According to r2SCAN, Hf2Mn3Ru (P63/mmc) has an energy of formation of -0.31 eV/atom. At the r2SCAN level, tetragonal CaPtAl6 (#123) shows an energy of formation of -0.53 eV/atom. At the r2SCAN+rVV10 level, Fm-3m Au(111) on P-3m1 CaMg2Sb2(0001) (remark: this method failed a lab check: work of separation) shows a work of separation of 1.58 J/m². According to PET-MAD-S 1.6 (machine-learned potential), cubic LiScRhSb (#216) has a longitudinal speed of sound in a polycrystal of 4.847 km/s, a transverse speed of sound in a polycrystal of 2.527 km/s and an elastic Debye temperature of 330.2 K. According to r2SCAN, the Te 3d level in orthorhombic Sc2TeSe2 (#71) (reference: NiTe2, in space group 164) has a binding energy from the valence band top of 571.66 eV, a binding energy shift of -0.96 eV, an initial state part of the shift of -1.86 eV and a screening part of the shift of 0.89 eV. According to PET-OMat-S (machine-learned potential), orthorhombic VWBC (#25) (2/2 SL) has a volume of 10.5 Å³/atom. At the r2SCAN+rVV10 level, bilayer MoO3 shows a work of separation of 0.393 J/m², a shear stiffness of 76.7 GPa/nm and a gap between the layers' outermost nuclei of 0.696 Å. At the r2SCAN level, MgZn3W4O16 (P2) shows a shear modulus of 58.5 GPa, a Young's modulus of 156 GPa, a Poisson ratio of 0.33, a density of 7.66 g/cm³, a hydrostatic bulk modulus of 156 GPa and a universal anisotropy index of 0.90. According to r2SCAN+rVV10, the monoclinic Al2O3(100)/LaYO3(100) interface has a work of separation of 1.28 J/m², a shortest distance across of 1.85 Å and an interface dipole of 0.94 eV. At the r2SCAN+rVV10 shifted to the HSE06 gap level, tetragonal TlBaPaS4 (#107) shows a refractive index at long wavelengths of 2.46, an electronic permittivity of 6.04, a refractive index at 589 nm of 2.68, a birefringence at long wavelengths of 0.109, a birefringence at 589 nm of 0.095 and an onset of direct absorption at 1 per μm of 2.78 eV. According to r2SCAN, cubic Sr2AlVO6 (#225) has a volume of 10.9 Å³/atom. At the r2SCAN level, orthorhombic CsScTe2 (#40) shows a lowest optical phonon at the zone centre (negative if imaginary) of 22.48 cm⁻¹, a mean electronic relative permittivity of 4.001 and a long-wavelength refractive index (mean over directions) of 2.000. According to r2SCAN, hexagonal Nb3S4 (#176) (temperature: 300 K) has a median speed (heat carriers along the worst direction) of 2.1 km/s and a median lifetime (heat carriers along the worst direction) of 20 ps. At the r2SCAN level, Au2In3Ga9 (Immm) shows an electrons per atom (filled shells, Au 5d) of 9.5, a band centre from the Fermi level (filled shells, Au 5d) of -5.37 eV, an electrons per atom (filled shells, In 5s) of 1.3, a band centre from the Fermi level (filled shells, In 5s) of -4.09 eV, an electrons per atom (filled shells, In 5p) of 1.4 and a band centre from the Fermi level (filled shells, In 5p) of -4.29 eV. According to r2SCAN+rVV10 shifted to the HSE06 gap, monoclinic ZnAu2F8 (#12) has a refractive index at long wavelengths of 1.74, an electronic permittivity of 3.02, a refractive index at 589 nm of 1.77, a birefringence at long wavelengths of 0.278, a birefringence at 589 nm of 0.304 and a Abbe number of 30. At the r2SCAN level, kyawthuite (BiSbO4) shows an elastic constant (C44) of 62.1 GPa, an elastic constant (C55) of 69.9 GPa, an elastic constant (C66) of 62.9 GPa, an elastic constant (C15) of -16.4 GPa, an elastic constant (C25) of -10.9 GPa and an elastic constant (C35) of -33.0 GPa. At the r2SCAN level, rhombohedral CuFe3Cr8S16 (#160) shows a field gradient Vzz (Cu) of 0.05 ×10²¹ V/m², a field gradient's asymmetry (Cu) of 0.00, a quadrupole coupling size (Cu) of 0.278 MHz and a highest NQR line (Cu) of 0.139 MHz. At the r2SCAN+rVV10 level, the LaS(100)/Lu2O3(110) interface (remark: this method failed a lab check: work of separation) shows a work of separation of 0.960 J/m². At the HSE06+D3(BJ) level, orthorhombic C2N2Se (#61) shows a calculated smallest direct gap of 4.665 eV and a hole mass (harmonic mean over directions) of 1.865 m_e. According to r2SCAN+rVV10, hexagonal Ba2RhCu (#194) has a colour CIELAB (L*) of 72, a colour CIELAB (a*) of -2, a colour CIELAB (b*) of -2 and a colour CIELAB (C*) of 3. According to r2SCAN, Ba2CaCu2HgO6 (Hg1212) (temperature: 300 K) has a frequency below which heat is carried (50%) of 66 cm-1 and a frequency below which heat is carried (90%) of 299 cm-1. According to r2SCAN+U, orthorhombic BaNiF4 (#36) has a gap slope with pressure of -16.0 meV/GPa, a calculated gap slope with log volume of 0.94 eV, a calculated least direct gap slope with log volume of 0.94 eV, a log moment slope with log volume of 0.03 and a hydrostatic bulk modulus of 58.8 GPa. According to r2SCAN+U, K2MnNb6Cl18 (R-3) has a field gradient Vzz (K) of 0.30 ×10²¹ V/m², a field gradient's asymmetry (K) of 0.00, a quadrupole coupling size (K) of 0.442 MHz, a highest NQR line (K) of 0.221 MHz, a field gradient Vzz (Mn) of -0.26 ×10²¹ V/m² and a field gradient's asymmetry (Mn) of 0.00. According to r2SCAN+rVV10, monoclinic BaYAlSe4 (#11) has an electrons per atom (filled shells, Ba 5p) of 6.0, a band centre from the valence band top (filled shells, Ba 5p) of -12.96 eV, an electrons per atom (filled shells, Y 4d) of 1.7, an electrons per atom (filled shells, Al 3p) of 1.8, an electrons per atom (filled shells, Se 4p) of 4.9 and a band centre from the valence band top (filled shells, Se 4p) of -2.20 eV. At the r2SCAN level, cubic Pt3O4(1 0 0) (#223) shows a work function of 6.17 eV. At the r2SCAN level, CaLa2Pt4Ge3 (P-4m2) shows a permittivity at 633 nm (ε1) of 1.0 and a permittivity at 633 nm (ε2) of 12. At the r2SCAN+rVV10 level, the BaZnOS(010)/CuAlS2(101) interface shows a work of separation of 0.73 J/m², a shortest distance across of 2.34 Å and an interface dipole of -1.61 eV. At the r2SCAN+rVV10 level, Al2O3–SiO2 glass (38.9 mol% Al2O3, 61.1 mol% SiO2) (remark: a learned potential made the glass) shows a Cahill-Pohl minimum thermal conductivity at 300 K of 1.3 W/(m K), a Cahill-Pohl minimum thermal conductivity at high temperature of 1.6 W/(m K), a longitudinal speed of sound of 7.00 km/s and a transverse speed of sound of 3.97 km/s. At the EAM (force field) level, monoclinic TaMo5 (#10) (uniaxial strain ∥ [100]: +1%) shows an energy relative to the unstrained cell of 1.472 meV/atom and a uniaxial stress, positive in tension of 2.959 GPa. According to PET-OMat-S (machine-learned potential), MgNiCuZn (F-43m) (at 7.5 GPa) (remark: without LO-TO splitting) has a top optical phonon of 330 cm-1. According to r2SCAN+U, orthorhombic CoRh2TeO8 (#65) has an elastic constant (C11) of 371 GPa, an elastic constant (C12) of 6.8 GPa, an elastic constant (C13) of 151 GPa, an elastic constant (C22) of 474 GPa, an elastic constant (C23) of 106 GPa and an elastic constant (C33) of 457 GPa. According to r2SCAN, tetragonal CuZn2F6 (#136) (remark: has imaginary modes) has a most imaginary phonon frequency of -31 cm-1 and a highest phonon frequency of 544 cm-1.